DFT results

| crystal | symmetry | case | theory | result |
|---|---|---|---|---|
| Ag₂HfO₃ (112̄0) surface | P6₃/mcm | - | r2SCAN meta-GGA | surface ionization energy 5.56 eV |
| Y₄Ag₂InGa (112̄0) surface | R3̄m | 7.7-Å-thick slab | DFT (PBEsol) | surface energy 1.11 J/m2 |